Calculated properties

r2SCAN+rVV10 shifted to the HSE06 gap run on triclinic C14H11ClN4O2S (space group P-1, triclinic) finished: direct absorption edge (α = 1 μm⁻¹) = 3.03 eV, calculated onset–gap separation (E_onset − E_gap) = 0.08 eV, direct absorption edge (α = 10 μm⁻¹) = 3.70 eV, linear absorption coefficient (direct transitions, 589 nm) = 0.00 per μm, η_max of an ideal 0.5 μm thick solar cell (direct transitions only) = 2.6 %
r2SCAN shifted to the HSE06 gap run on orthorhombic zinc metagermanate (space group Amm2, orthorhombic) finished: direct absorption edge (α = 1 μm⁻¹) = 4.36 eV, calculated onset–gap separation (E_onset − E_gap) = 1.01 eV, direct absorption edge (α = 10 μm⁻¹) = 5.36 eV, linear absorption coefficient (direct transitions, 589 nm) = 0.00 per μm, η_max of an ideal 0.5 μm thick solar cell (direct transitions only) = 0.2 %
r2SCAN shifted to the HSE06 gap run on rhombohedral CaSnN2 (space group R-3m, rhombohedral) finished: direct absorption edge (α = 1 μm⁻¹) = 2.95 eV, calculated onset–gap separation (E_onset − E_gap) = 0.18 eV, direct absorption edge (α = 10 μm⁻¹) = 4.03 eV, linear absorption coefficient (direct transitions, 589 nm) = 0.00 per μm, η_max of an ideal 0.5 μm thick solar cell (direct transitions only) = 4.9 %
r2SCAN shifted to the HSE06 gap run on Na6CdO4 (space group P42/nmc) finished: direct absorption edge (α = 1 μm⁻¹) = 2.89 eV, calculated onset–gap separation (E_onset − E_gap) = 0.05 eV, direct absorption edge (α = 10 μm⁻¹) = 3.38 eV, linear absorption coefficient (direct transitions, 589 nm) = 0.00 per μm, η_max of an ideal 0.5 μm thick solar cell (direct transitions only) = 5.8 %
r2SCAN+U shifted to the HSE06 gap run on α-Co2P2O7 (space group P21/c) finished: direct absorption edge (α = 1 μm⁻¹) = 4.74 eV, calculated onset–gap separation (E_onset − E_gap) = 0.07 eV, direct absorption edge (α = 10 μm⁻¹) = 6.55 eV, linear absorption coefficient (direct transitions, 589 nm) = 0.00 per μm, η_max of an ideal 0.5 μm thick solar cell (direct transitions only) = 0.0 %
r2SCAN+rVV10 shifted to the HSE06 gap run on triclinic C8H24La2O20P4 (space group P-1, triclinic) finished: direct absorption edge (α = 1 μm⁻¹) = 5.35 eV, calculated onset–gap separation (E_onset − E_gap) = 0.01 eV, direct absorption edge (α = 10 μm⁻¹) = 5.35 eV, linear absorption coefficient (direct transitions, 589 nm) = 0.00 per μm, η_max of an ideal 0.5 μm thick solar cell (direct transitions only) = 0.0 %
r2SCAN shifted to the HSE06 gap run on monoclinic TlZrF5 (space group P21/c, monoclinic) finished: direct absorption edge (α = 1 μm⁻¹) = 5.99 eV, calculated onset–gap separation (E_onset − E_gap) = 0.08 eV, direct absorption edge (α = 10 μm⁻¹) = 6.11 eV, linear absorption coefficient (direct transitions, 589 nm) = 0.00 per μm, η_max of an ideal 0.5 μm thick solar cell (direct transitions only) = 0.0 %
r2SCAN+rVV10 shifted to the HSE06 gap run on monoclinic TlAuBr2 (space group C2/m, monoclinic) finished: direct absorption edge (α = 1 μm⁻¹) = 3.42 eV, calculated onset–gap separation (E_onset − E_gap) = 0.48 eV, direct absorption edge (α = 10 μm⁻¹) = 3.82 eV, linear absorption coefficient (direct transitions, 589 nm) = 0.00 per μm, η_max of an ideal 0.5 μm thick solar cell (direct transitions only) = 1.5 %
r2SCAN shifted to the HSE06 gap + SOC run on PbGeF6 (space group R-3) finished: direct absorption edge (α = 1 μm⁻¹) = 6.51 eV, calculated onset–gap separation (E_onset − E_gap) = 0.11 eV, direct absorption edge (α = 10 μm⁻¹) = 6.59 eV, linear absorption coefficient (direct transitions, 589 nm) = 0.00 per μm, η_max of an ideal 0.5 μm thick solar cell (direct transitions only) = 0.0 %
r2SCAN+U shifted to the HSE06 gap run on monoclinic RbFe3P3O8F6 (space group C2/c, monoclinic) finished: direct absorption edge (α = 1 μm⁻¹) = 4.00 eV, calculated onset–gap separation (E_onset − E_gap) = 0.18 eV, direct absorption edge (α = 10 μm⁻¹) = 6.98 eV, linear absorption coefficient (direct transitions, 589 nm) = 0.00 per μm, η_max of an ideal 0.5 μm thick solar cell (direct transitions only) = 0.0 %
r2SCAN+rVV10 shifted to the HSE06 gap run on rhombohedral Cs3Y3HfS8 (space group R-3m, rhombohedral) finished: direct absorption edge (α = 1 μm⁻¹) = 3.45 eV, calculated onset–gap separation (E_onset − E_gap) = 0.65 eV, direct absorption edge (α = 10 μm⁻¹) = 3.75 eV, linear absorption coefficient (direct transitions, 589 nm) = 0.00 per μm, η_max of an ideal 0.5 μm thick solar cell (direct transitions only) = 1.7 %
r2SCAN+rVV10 shifted to the HSE06 gap run on monoclinic barium tetrachloroaluminate (space group P2/c, monoclinic) finished: direct absorption edge (α = 1 μm⁻¹) = 7.26 eV, calculated onset–gap separation (E_onset − E_gap) = 0.32 eV, direct absorption edge (α = 10 μm⁻¹) = 7.54 eV, linear absorption coefficient (direct transitions, 589 nm) = 0.00 per μm, η_max of an ideal 0.5 μm thick solar cell (direct transitions only) = 0.0 %
r2SCAN shifted to the HSE06 gap run on LaYO2(O2) (space group Cm) finished: direct absorption edge (α = 1 μm⁻¹) = 5.62 eV, calculated onset–gap separation (E_onset − E_gap) = 0.10 eV, direct absorption edge (α = 10 μm⁻¹) = 5.88 eV, linear absorption coefficient (direct transitions, 589 nm) = 0.00 per μm, η_max of an ideal 0.5 μm thick solar cell (direct transitions only) = 0.0 %
r2SCAN+rVV10 shifted to the HSE06 gap run on Sr4OCl6 (space group P63mc) finished: direct absorption edge (α = 1 μm⁻¹) = 6.40 eV, calculated onset–gap separation (E_onset − E_gap) = 0.23 eV, direct absorption edge (α = 10 μm⁻¹) = 7.04 eV, linear absorption coefficient (direct transitions, 589 nm) = 0.00 per μm, η_max of an ideal 0.5 μm thick solar cell (direct transitions only) = 0.0 %
r2SCAN shifted to the HSE06 gap run on rhombohedral PrZr3F15 (space group R3m, rhombohedral) (remark: 4f levels left out) finished: direct absorption edge (α = 1 μm⁻¹) = 8.35 eV, calculated onset–gap separation (E_onset − E_gap) = 0.04 eV, direct absorption edge (α = 10 μm⁻¹) = 8.53 eV, linear absorption coefficient (direct transitions, 589 nm) = 0.00 per μm, η_max of an ideal 0.5 μm thick solar cell (direct transitions only) = 0.0 %
r2SCAN shifted to the HSE06 gap run on trigonal NaLaBe2H8 (space group P-3, trigonal) finished: direct absorption edge (α = 1 μm⁻¹) = 4.53 eV, calculated onset–gap separation (E_onset − E_gap) = 0.06 eV, direct absorption edge (α = 10 μm⁻¹) = 4.56 eV, linear absorption coefficient (direct transitions, 589 nm) = 0.00 per μm, η_max of an ideal 0.5 μm thick solar cell (direct transitions only) = 0.0 %
r2SCAN+rVV10 shifted to the HSE06 gap run on triclinic C6H18AsCl2NSi2 (space group P-1, triclinic) finished: direct absorption edge (α = 1 μm⁻¹) = 4.93 eV, calculated onset–gap separation (E_onset − E_gap) = 0.11 eV, direct absorption edge (α = 10 μm⁻¹) = 5.33 eV, linear absorption coefficient (direct transitions, 589 nm) = 0.00 per μm, η_max of an ideal 0.5 μm thick solar cell (direct transitions only) = 0.0 %
r2SCAN+rVV10 shifted to the HSE06 gap run on monoclinic C10H11N3O2S (space group Cc, monoclinic) finished: direct absorption edge (α = 1 μm⁻¹) = 4.24 eV, calculated onset–gap separation (E_onset − E_gap) = 0.03 eV, direct absorption edge (α = 10 μm⁻¹) = 4.42 eV, linear absorption coefficient (direct transitions, 589 nm) = 0.00 per μm, η_max of an ideal 0.5 μm thick solar cell (direct transitions only) = 0.0 %
r2SCAN shifted to the HSE06 gap run on AgGa2VO6 (space group C2/c) finished: direct absorption edge (α = 1 μm⁻¹) = 3.76 eV, calculated onset–gap separation (E_onset − E_gap) = 0.01 eV, direct absorption edge (α = 10 μm⁻¹) = 3.93 eV, linear absorption coefficient (direct transitions, 589 nm) = 0.00 per μm, η_max of an ideal 0.5 μm thick solar cell (direct transitions only) = 0.4 %
r2SCAN shifted to the HSE06 gap + SOC run on PbTh(PO4)2 (space group P-1) finished: direct absorption edge (α = 1 μm⁻¹) = 6.04 eV, calculated onset–gap separation (E_onset − E_gap) = 0.09 eV, direct absorption edge (α = 10 μm⁻¹) = 6.19 eV, linear absorption coefficient (direct transitions, 589 nm) = 0.00 per μm, η_max of an ideal 0.5 μm thick solar cell (direct transitions only) = 0.0 %
r2SCAN+rVV10 shifted to the HSE06 gap run on orthorhombic Li2PoO3 (space group Cmme, orthorhombic) finished: direct absorption edge (α = 1 μm⁻¹) = 4.41 eV, calculated onset–gap separation (E_onset − E_gap) = 0.48 eV, direct absorption edge (α = 10 μm⁻¹) = 5.04 eV, linear absorption coefficient (direct transitions, 589 nm) = 0.00 per μm, η_max of an ideal 0.5 μm thick solar cell (direct transitions only) = 0.0 %
r2SCAN shifted to the HSE06 gap run on AlPO4 (space group Cmcm) finished: direct absorption edge (α = 1 μm⁻¹) = 8.50 eV, calculated onset–gap separation (E_onset − E_gap) = 1.25 eV, direct absorption edge (α = 10 μm⁻¹) = 9.36 eV, linear absorption coefficient (direct transitions, 589 nm) = 0.00 per μm, η_max of an ideal 0.5 μm thick solar cell (direct transitions only) = 0.0 %